Calculated properties

## cubic Ca₃Mg [Pm3̄m, cubic]
DFT-PBE results
energy of formation: 0.0 eV/atom

## cubic IrPt₃ [Pm3̄m, cubic]
PET-OMAD-S (machine-learned potential) results
energy of formation: 0.1 eV/atom

## monoclinic AgTaCl₇ [P2₁/m, monoclinic]
r2SCAN+rVV10 results
energy of formation: -1.3 eV/atom

## trigonal Y₂CH₂ [P3̄m1, trigonal]
PET-OMAD-S (machine-learned potential) results
energy of formation: -0.6 eV/atom